DFT results

DFT (r2SCAN) run on La2Mn2Si2C [C2/m] finished: Mn–C nearest-neighbor distance = 1.87 Å, Mn–Si nearest-neighbor distance = 2.44 Å, La–C nearest-neighbor distance = 2.76 Å